Within r²SCAN, Lu5ScZn5Si (space group Cmm2) is found to have a unit cell volume (Z = 2) of 484.5 Å³.